Simulation summary

At the DFT-r2SCAN level, the cubic Ni2ZrAl(221) surface in Fm-3m (no spin) shows an E_surf of 2.07 J/m².